At the r2SCAN level, intermetallic PdAuZn6 [No. 12] shows a spectral width of the indefinite-permittivity range of 0.00 eV and an average interband ε₂ between 800 and 2500 nm of 37.

According to r2SCAN, Sr2PdZn2P3 [P63/mmc] has a spectral width of the indefinite-permittivity range of 0.44 eV and an average interband ε₂ between 800 and 2500 nm of 3.5.

At the r2SCAN level, La2Mg2Co [P4/mmm] shows a spectral width of the indefinite-permittivity range of 0.00 eV and an average interband ε₂ between 800 and 2500 nm of 41.

At the r2SCAN level, intermetallic La3PdAu2 [No. 65] shows a spectral width of the indefinite-permittivity range of 0.00 eV and an average interband ε₂ between 800 and 2500 nm of 19.

At the r2SCAN level, Ba2Pt4Ga3Bi [P-4m2] shows a spectral width of the indefinite-permittivity range of 0.00 eV and an average interband ε₂ between 800 and 2500 nm of 38.

At the r2SCAN level, intermetallic Ba3Pt2In9 [No. 71] shows a spectral width of the indefinite-permittivity range of 0.00 eV and an average interband ε₂ between 800 and 2500 nm of 40.

According to r2SCAN, Sc4InSiC2 [No. 187] has a spectral width of the indefinite-permittivity range of 0.52 eV and an average interband ε₂ between 800 and 2500 nm of 15.

At the r2SCAN level, intermetallic Sc2Pd3 [No. 63] shows a spectral width of the indefinite-permittivity range of 0.00 eV and an average interband ε₂ between 800 and 2500 nm of 31.

At the r2SCAN level, Y4ZnAl3 [P4/mmm] shows a spectral width of the indefinite-permittivity range of 0.00 eV and an average interband ε₂ between 800 and 2500 nm of 20.

According to r2SCAN+rVV10, the zirconium tantalum selenide Zr3TaSe8 [No. 166] has a spectral width of the indefinite-permittivity range of 0.24 eV and an average interband ε₂ between 800 and 2500 nm of 2.4.

According to r2SCAN, AgSF [No. 2] has a spectral width of the indefinite-permittivity range of 1.28 eV and an average interband ε₂ between 800 and 2500 nm of 13.

At the r2SCAN level, Sr3Au4In [Immm] shows a spectral width of the indefinite-permittivity range of 0.00 eV and an average interband ε₂ between 800 and 2500 nm of 17.

According to r2SCAN, intermetallic Ba2Ag4Ga3Sn [No. 115] has a spectral width of the indefinite-permittivity range of 0.00 eV and an average interband ε₂ between 800 and 2500 nm of 39.

At the r2SCAN level, Y2PSe [No. 141] shows a spectral width of the indefinite-permittivity range of 0.00 eV and an average interband ε₂ between 800 and 2500 nm of 6.1.

At the r2SCAN level, intermetallic CuAu3Zn8 [No. 69] shows a spectral width of the indefinite-permittivity range of 0.00 eV and an average interband ε₂ between 800 and 2500 nm of 36.

According to r2SCAN, intermetallic Cu6Sn5 [No. 15] has a spectral width of the indefinite-permittivity range of 0.00 eV and an average interband ε₂ between 800 and 2500 nm of 59.

At the r2SCAN+U level, the calcium nickel oxide CaNiO3 [No. 167] shows a spectral width of the indefinite-permittivity range of 0.00 eV and an average interband ε₂ between 800 and 2500 nm of 19.

According to r2SCAN, BaRuAsF [No. 129] has a spectral width of the indefinite-permittivity range of 0.23 eV and an average interband ε₂ between 800 and 2500 nm of 3.9.

According to r2SCAN, the magnesium zinc antimonide Mg6ZnSb [No. 38] has a spectral width of the indefinite-permittivity range of 0.00 eV and an average interband ε₂ between 800 and 2500 nm of 76.

At the r2SCAN level, intermetallic BaSn3 [No. 166] shows a spectral width of the indefinite-permittivity range of 0.00 eV and an average interband ε₂ between 800 and 2500 nm of 46.

According to r2SCAN, intermetallic Ni5Al6 [No. 71] has a spectral width of the indefinite-permittivity range of 0.00 eV and an average interband ε₂ between 800 and 2500 nm of 34.

At the r2SCAN level, Mg14AlBi [Amm2] shows a spectral width of the indefinite-permittivity range of 0.00 eV and an average interband ε₂ between 800 and 2500 nm of 85.

At the r2SCAN level, intermetallic NiPtZn6 [No. 69] shows a spectral width of the indefinite-permittivity range of 0.00 eV and an average interband ε₂ between 800 and 2500 nm of 36.

At the r2SCAN level, intermetallic Ca2Zn7Al [No. 115] shows a spectral width of the indefinite-permittivity range of 0.00 eV and an average interband ε₂ between 800 and 2500 nm of 28.